When SrAuInGa2 [Imm2, #44] is calculated with r²SCAN, the absorption cross section per unit volume of a small sphere in water from 400 to 700 nm is 15 μm²/μm³ and the absorption cross section per unit volume of a small sphere in water from 700 to 1350 nm is 5.8 μm²/μm³. When Mg6IrPt5 [Cmmm, #65] is calculated with r²SCAN, the absorption cross section per unit volume of a small sphere in water from 400 to 700 nm is 19 μm²/μm³ and the absorption cross section per unit volume of a small sphere in water from 700 to 1350 nm is 4.4 μm²/μm³. We ran r²SCAN on TaV2Ga [P4/mmm, #123] and found that its absorption cross section per unit volume of a small sphere in water from 400 to 700 nm is 9.9 μm²/μm³ and its absorption cross section per unit volume of a small sphere in water from 700 to 1350 nm is 3.3 μm²/μm³. When Ho7Au2Te2 [C2/m, #12] is calculated with r²SCAN, the absorption cross section per unit volume of a small sphere in water from 400 to 700 nm is 24 μm²/μm³ and the absorption cross section per unit volume of a small sphere in water from 700 to 1350 nm is 6.4 μm²/μm³. When W5Mo [Cmmm, #65] is calculated with r²SCAN, the absorption cross section per unit volume of a small sphere in water from 400 to 700 nm is 10 μm²/μm³ and the absorption cross section per unit volume of a small sphere in water from 700 to 1350 nm is 5.5 μm²/μm³. When Cu2Zn4Al [Cmmm, #65] is calculated with r²SCAN, the absorption cross section per unit volume of a small sphere in water from 400 to 700 nm is 8.1 μm²/μm³ and the absorption cross section per unit volume of a small sphere in water from 700 to 1350 nm is 2.9 μm²/μm³. When Au3In2Sn2 [C2/m] is calculated with r²SCAN, the absorption cross section per unit volume of a small sphere in water from 400 to 700 nm is 9.8 μm²/μm³ and the absorption cross section per unit volume of a small sphere in water from 700 to 1350 nm is 3.1 μm²/μm³. When Y2NiRh2Si3 [Amm2, #38] is calculated with r²SCAN, the absorption cross section per unit volume of a small sphere in water from 400 to 700 nm is 22 μm²/μm³ and the absorption cross section per unit volume of a small sphere in water from 700 to 1350 nm is 6.0 μm²/μm³. When CuAu6Ga [I4/mmm] is calculated with r²SCAN, the absorption cross section per unit volume of a small sphere in water from 400 to 700 nm is 27 μm²/μm³ and the absorption cross section per unit volume of a small sphere in water from 700 to 1350 nm is 1.5 μm²/μm³. When AgAuTe2 [P4/mmm, #123] is calculated with r²SCAN, the absorption cross section per unit volume of a small sphere in water from 400 to 700 nm is 25 μm²/μm³ and the absorption cross section per unit volume of a small sphere in water from 700 to 1350 nm is 1.8 μm²/μm³. When Mg2IrCu [Fm-3m, #225] is calculated with r²SCAN, the absorption cross section per unit volume of a small sphere in water from 400 to 700 nm is 23 μm²/μm³ and the absorption cross section per unit volume of a small sphere in water from 700 to 1350 nm is 3.8 μm²/μm³. When La3Rh4In7 [C2/m] is calculated with r²SCAN, the absorption cross section per unit volume of a small sphere in water from 400 to 700 nm is 19 μm²/μm³ and the absorption cross section per unit volume of a small sphere in water from 700 to 1350 nm is 5.1 μm²/μm³.